anti-CdCl2-type Cs2O, pressure: 1.5 GPa
functional: DFT (PBEsol)
remark: doubtful
thermal expansion coefficient along the c axis at 300 K: -7.435 10⁻⁶/K

ScAgO2 (P63/mmc)
functional: DFT (PBEsol)
remark: doubtful
thermal expansion coefficient along the c axis at 300 K: -0.559 10⁻⁶/K